1. orthorhombic Rh₅Pt (Amm2, #38): r²SCAN bare plasma frequency ω_pl 6.80 eV, RMS Fermi velocity 3.87 ×10⁵ m/s, ρλ 4.56 ×10⁻¹⁶ Ω m², minimum plasma frequency 6.23 eV, maximum Drude plasma frequency 7.15 eV, figure of merit ρλ along the optimal transport axis 3.85 ×10⁻¹⁶ Ω m²
2. cubic LaYMgGa (F4̄3m, #216): r²SCAN bare plasma frequency ω_pl 2.75 eV, RMS Fermi velocity 3.41 ×10⁵ m/s, ρλ 24.1 ×10⁻¹⁶ Ω m²
3. trigonal Sc₃Mg₂Pd₄ (P3̄m1, #164): r²SCAN bare plasma frequency ω_pl 3.63 eV, RMS Fermi velocity 3.42 ×10⁵ m/s, ρλ 13.9 ×10⁻¹⁶ Ω m², minimum plasma frequency 3.23 eV, maximum Drude plasma frequency 3.81 eV, figure of merit ρλ along the optimal transport axis 13.1 ×10⁻¹⁶ Ω m²
4. orthorhombic Ba₂BiSbTe₅ (Cmc2₁, #36): r2SCAN+rVV10 bare plasma frequency ω_pl 0.87 eV, RMS Fermi velocity 3.67 ×10⁵ m/s, ρλ 253 ×10⁻¹⁶ Ω m², minimum plasma frequency 0.51 eV, maximum Drude plasma frequency 1.05 eV, figure of merit ρλ along the optimal transport axis 188 ×10⁻¹⁶ Ω m²
5. orthorhombic V₅GaC₂ (Immm, #71): r²SCAN bare plasma frequency ω_pl 3.18 eV, RMS Fermi velocity 3.38 ×10⁵ m/s, ρλ 17.1 ×10⁻¹⁶ Ω m², minimum plasma frequency 2.43 eV, maximum Drude plasma frequency 3.57 eV, figure of merit ρλ along the optimal transport axis 12.5 ×10⁻¹⁶ Ω m²
6. cubic Hf₂Ni₂₁B₆ (Fm3̄m, #225): r²SCAN bare plasma frequency ω_pl 3.16 eV, RMS Fermi velocity 2.37 ×10⁵ m/s, ρλ 12.9 ×10⁻¹⁶ Ω m²
7. La6SbSe3S2 (C2/m): r2SCAN+rVV10 bare plasma frequency ω_pl 3.51 eV, RMS Fermi velocity 5.09 ×10⁵ m/s, ρλ 21.7 ×10⁻¹⁶ Ω m², minimum plasma frequency 3.09 eV, maximum Drude plasma frequency 3.78 eV, figure of merit ρλ along the optimal transport axis 18.8 ×10⁻¹⁶ Ω m²
8. orthorhombic CaIn₂Ga₄ (Cmcm, #63): r²SCAN bare plasma frequency ω_pl 4.70 eV, RMS Fermi velocity 8.11 ×10⁵ m/s, ρλ 19.6 ×10⁻¹⁶ Ω m², minimum plasma frequency 2.42 eV, maximum Drude plasma frequency 5.52 eV, figure of merit ρλ along the optimal transport axis 14.5 ×10⁻¹⁶ Ω m²